Task: estimate the r2SCAN+rVV10 result for C18H24K2O8S2 (space group P-1).
Answer: K-site Vzz -1.19 ×10²¹ V/m², asymmetry parameter η of the K EFG tensor 0.31, K quadrupolar coupling constant CQ (absolute value) 1.73 MHz, highest K NQR frequency 0.879 MHz, S-site Vzz -0.59 ×10²¹ V/m² and asymmetry parameter η of the S EFG tensor 0.94

Q: What does r2SCAN give for MnGe2 (space group I4/mcm)?
A: The Mn-site Vzz is -5.02 ×10²¹ V/m², the asymmetry parameter η of the Mn EFG tensor is 0.18, the Mn quadrupolar coupling constant CQ (absolute value) is 40.1 MHz, the highest Mn NQR frequency is 11.9 MHz, the Ge-site Vzz is -12.2 ×10²¹ V/m² and the asymmetry parameter η of the Ge EFG tensor is 0.05.

Q: What does r2SCAN+U give for Pr2CoPtO6 (space group P21/c)?
A: The Co-site Vzz is 8.91 ×10²¹ V/m², the asymmetry parameter η of the Co EFG tensor is 0.54, the Co quadrupolar coupling constant CQ (absolute value) is 90.5 MHz and the highest Co NQR frequency is 18.8 MHz.

Q: What does r2SCAN+rVV10 give for HgTl2NaCl5 (space group Cmc21)?
A: The Na-site Vzz is -1.05 ×10²¹ V/m², the asymmetry parameter η of the Na EFG tensor is 0.99, the Na quadrupolar coupling constant CQ (absolute value) is 2.63 MHz and the highest Na NQR frequency is 1.52 MHz.